DFT results

NiCo2CuSn4 (space group C2/m) by HISS -> atomic volume 16.8 Å³ per atom
Cr5NiS8 (space group P-1), (100) surface, 10.1 Å film by r²SCAN (remark: not the ground state) -> electronic DOS in a window of about ±0.2 eV centered on the Fermi energy 0.292 states/eV per atom, spin polarisation near the Fermi level -13.21 %, maximum spin magnetic moment on a single atom 3.163 μ_B
BaHfS3 (barium hafnium sulfide) (space group Pnma), CB electrons by HSE06 + spin-orbit coupling -> maximum PF/τ at 300 K 16 ×10¹⁰ W/(m K² s), maximum PF/τ at 600 K 44 ×10¹⁰ W/(m K² s), maximum PF/τ at 900 K 72 ×10¹⁰ W/(m K² s)
ordered Ag3In0.8Al0.2 (space group P4/mmm) by r²SCAN -> atomic volume 18.0 Å³ per atom